First-principles data

Ta-Nb-Ru compound Ta₃Nb₄Ru (P4/mmm); r²SCAN; real part of the dielectric constant at a wavelength of 633 nm -8.9; imaginary dielectric function ε_2(633 nm) 24
Ni-Pd compound NiPd₂ (C222₁); r²SCAN; total magnetic moment per atom 0.51 Bohr magnetons per atom
EuZnSi (europium zinc silicide) (P6₃/mmc); HISS; lowest optical-branch frequency at the BZ center (negative for an imaginary mode) 75.37 cm^-1
La₂Rh₄GaP₃ (lanthanum rhodium gallium phosphide) (P4̄m2); r²SCAN; volume 17.2 Å3/atom
Zr₃BiTe (zirconium bismuth telluride) (P2₁/m); r²SCAN+rVV10; compression modulus 78 GPa
tetragonal thorium oxytelluride (001)/cubic barium stannate (100) stack; r²SCAN+rVV10 with HSE06 band edges; valence band discontinuity ΔE_v (positive if higher in ThOTe) 0.46 eV; conduction band discontinuity ΔE_c (positive if higher in ThOTe) -1.58 eV
SnAg₂SiTe₄ (P1), +4.5% uniaxial strain along [010], other dimensions held; r²SCANh; calculated lowest direct band-gap energy E_dir 0.912 eV
AlTa₂C MAX phase; r²SCAN (remark: the same as without the splitting, since it is a metal in r²SCAN); highest Γ phonon frequency (with NAC) 667 cm^-1
Rb₂Li₂ZrTe₄ (rubidium lithium zirconium telluride) (C222); r²SCAN; r2SCAN band gap without spin-orbit coupling 1.86 eV
CdCu₂GeSeTe₃ (Cm), -0.75% biaxial strain in the (001) plane; SG4; volume 26.3 Å3/atom
Ag₂SiO₃ (P2₁2₁2₁), (011) face, terminated by Ag over half a plane of Ag and O, from the bulk band edges; r²SCAN; surface IP 4.72 eV
Ba-Pd compound Ba₃Pd (Pnma); r²SCAN; cohesive energy (E_coh) 2.86 eV/atom; theoretical density 4.65 g cm⁻³
Ce₄US₁₀ (cerium uranium sulfide) (I4/m); r²SCAN; VB effective density of states at 300 K 8.8e+19 per cm³; energy offset ΔE to the next same-spin valence band 0.07 eV; energy separation between the spin-up and spin-down valence-band maxima 0.82 eV
WVTe₄ (tungsten vanadium telluride) (P6̄m2); HSE06; calculated band gap 0.40 eV
Y4SiAsTe2 (P2/m); r²SCAN+rVV10; C46 19.3 GPa
amorphous Si67La33 oxide; r²SCAN+rVV10 (remark: a learned potential made the glass); average Born effective charge of La 3.98 e; average Born effective charge of O -1.90 e; average Born effective charge of Si 3.24 e